Simulation summary

Compound, Space group, Theory, Result
Nb2PSe10, P2_12_12, r2SCAN+rVV10, P–Se nearest-neighbor distance 2.18 Å; distance between nearest selenium atoms 2.31 Å; Nb–Se nearest-neighbor distance 2.62 Å
Ca3OSe2, C2/c, r2SCAN, Ca–O nearest-neighbor distance 2.18 Å; Ca–Se nearest-neighbor distance 2.95 Å